r²SCAN gives Er2CuGe4O12 in P-1 a cell volume of 246.8 Å³, a number of formula units Z of 1 and a volume per atom of 12.99 Å³.

LDA predicts that FeRh3Al2 in P4/mmm has a unit cell volume of 76.88 Å³ and a number of atoms in the cell of 6.

HSE06 predicts that Li2HgSiTe4 in I-42m has a volume of the unit cell (16 atoms) of 486.7 Å³.

r2SCAN+rVV10 predicts that LiGaSnO4 in P4_122 has a volume of the unit cell (28 atoms) of 299.3 Å³.